Task: estimate the mBEEF result for the (010) surface of ZnSe (Pmmn) (12.3 Å film).
Answer: surface ionization potential (IP) 6.0 eV
As measured, ZnSe (F-43m) has a surface ionisation energy of 6.7 eV (approximate value).

Q: What does DFT-r2SCAN give for the (001) monoclinic SrCaSn(PO4)2 surface (P21/m, No. 11) (top layer Sn, then O, from the bulk band edges)?
A: The surface ionization potential (IP) is 6.0 eV.

Task: estimate the DFT-HSE06 result for the (010) betaII-Li2FeSiO4 surface (top layer 2 Li, then 2 O, from the bulk band edges).
Answer: surface ionization potential (IP) 4.6 eV

Task: estimate the r²SCAN+rVV10 result for the (001) orthorhombic InGaAlSb3 surface (Imm2, No. 44) (top layer In, then Sb and Al, from the bulk band edges).
Answer: surface ionization potential (IP) 4.2 eV

Q: What does r²SCAN+U give for the (10-12) trigonal ZnMnSnF6 surface (P-31c, No. 163) (top layer 2 F, then F, from the bulk band edges)?
A: The surface ionization potential (IP) is 6.0 eV.

Q: What does DFT-r2SCAN give for the (111) cubic ZrO2 surface (Pa-3, No. 205)?
A: The surface ionization potential (IP) is 7.4 eV.